We ran r2SCAN+rVV10 on ordered Sn0.5Ge0.125Si0.375 (space group No. 8) and found that its unit cell volume (16 atoms) is 436.9 Å³.
We ran DFT (r2SCAN) on beta1-Cu3Al (space group Fm-3m) and found that its unit cell volume is 193.3 Å³ and its number of atoms in the cell is 16.
We ran DFT (PBEsol) on Ba2PbSn3O9 (space group No. 123) and found that its cell volume (Z = 1) is 207.6 Å³.
When CdSnPAs (space group R3m) is calculated with PET-OMat-S (machine-learned potential), the unit cell volume (hexagonal axes, 12 atoms) is 337.6 Å³.
When Ga2SnVO4 (space group C2/m) is calculated with r2SCAN+U+rVV10, the cell volume V (16 atoms) is 232.5 Å³.
When Li2TlInS4 (space group I-4) is calculated with DFT (r2SCAN), the unit cell volume (Z = 2) is 372.6 Å³.
We ran DFT (r2SCAN) on Ba5InGa5 (space group No. 187) and found that its cell volume is 355.9 Å³ and its number of formula units Z is 1.
We ran MACE-MPA-0 (machine-learned potential) on SrIn2SbP (space group No. 186) and found that its unit-cell volume (Z = 2) is 309.7 Å³.
We ran HSEsol on Ti4Cu3 (space group P6/mmm) and found that its cell volume is 99.23 Å³, its number of atoms in the cell is 7 and its volume per atom is 14.18 Å³.
We ran DFT (PBEsol) on CaMgS2 (space group No. 63) and found that its cell volume V is 348.6 Å³, its number of formula units Z is 4 and its volume per atom is 21.79 Å³.
We ran rev-vdW-DF2 on 6R-TaS2 and found that its cell volume (hexagonal axes, 18 atoms) is 345.8 Å³.
We ran DFT (r2SCAN) on SrAg2GeSi (space group I4mm) and found that its conventional cell volume (10 atoms) is 208.3 Å³ and its volume per atom is 20.83 Å³.
When ZrHg (space group No. 123) is calculated with DFT (r2SCAN), the volume of the conventional unit cell (2 atoms) is 42.70 Å³ and the volume per atom is 21.35 Å³.
When GaAl3As4 (space group No. 6) is calculated with MACE-MPA-0+D3(BJ) (machine-learned potential), the unit cell volume is 183.5 Å³ and the number of formula units Z is 1.
When Cs3Bi2I6Cl3 (space group P-3m1) is calculated with r2SCAN+D4, the unit cell volume is 596.8 Å³, the number of atoms in the cell is 14 and the volume per atom is 42.63 Å³.
We ran DFT (r2SCAN) on Ni4Hg3Ge (space group No. 69) and found that its volume of the unit cell is 467.6 Å³ and its number of formula units Z is 4.